Simulation summary

- AsB2In3Sb4 (space group R3m): PET-OMAD-S (machine-learned potential) (remark: doubtful: the cell isn't fully relaxed) K0 56 GPa
- CrCuGaSe4 (space group P4122): r2SCAN saturation magnetization 0.20 T, DOS spin polarization at EF 36 %
- Ca2Ge2NiRh (space group P-4m2): HSE06 volume 20 Å^3/atom
- InMg2N4Sb (space group Pmn21): r2SCAN (remark: signs depend on the cell's orientation) nonlinear optical coefficient d33 2.70 pm/V, nonlinear optical coefficient d32 2.51 pm/V, nonlinear optical coefficient d31 1.41 pm/V
- UO2(SeO3) (space group P21/m): r²SCAN+rVV10 elastic constant C44 27.3 GPa, elastic constant C55 6.6 GPa, elastic constant C66 55.1 GPa, elastic constant C15 -1.0 GPa, elastic constant C25 8.1 GPa, elastic constant C35 8.3 GPa
- BrSe2 (space group C2/m): r²SCAN+rVV10 theoretical E_gap 0.7 eV
- amorphous Ta60Hf40 oxide: r²SCAN+rVV10 (remark: a learned potential made the glass) minimum thermal conductivity κ_min at room temperature from the Cahill model 0.84 W/(m·K), Cahill-Pohl minimum thermal conductivity at high temperature 0.91 W/(m·K), longitudinal elastic wave speed 4.33 km s⁻¹, transverse sound velocity 2.36 km s⁻¹
- STeZn2 (space group Cm), p-type carriers: HSE06 + spin-orbit coupling S at carrier concentration 1e+18 cm⁻³ and T = 300 K 477 μV K⁻¹, S at carrier concentration 1e+19 cm⁻³ and T = 300 K 288 μV K⁻¹, S at carrier concentration 1e+20 cm⁻³ and T = 300 K 141 μV K⁻¹, S at carrier concentration 1e+21 cm⁻³ and T = 300 K 23 μV K⁻¹
- indium sesquiselenide (space group Imm2), Sn_In: HSE06 (remark: further charges may be stable) donor level (1+/0) above Ev 1.12 eV, donor level (1+/0) below Ec 0.01 eV
- AgAlMn2 (space group Fm-3m): r2SCAN mass density 6.39 g/cc, ΔE vs. competing phases 139 meV atom⁻¹, atomisation energy per atom 3.26 eV/atom, D(EF) 0.39 per eV per atom
- Al2Se2Te (space group I41md): HSE06 theoretical lowest direct bandgap 3.40 eV, theoretical E_gap with SO coupling 3.14 eV, theoretical direct band gap with SOC 3.20 eV
- AlCaNi3Zn (space group P2/m): r2SCAN (remark: metallic, and in good metals electrons carry most of the heat) electronic thermal conductivity LσT at room temperature (Wiedemann–Franz) 49 W/(m·K), bulk/shear modulus ratio 1.94, longitudinal wave velocity 5.73 km s⁻¹, shear-wave speed cs 3.17 km s⁻¹, average speed of sound 3.53 km s⁻¹, Debye characteristic temperature 429 K, lower limit of lattice thermal conductivity 1.1 W/(m·K)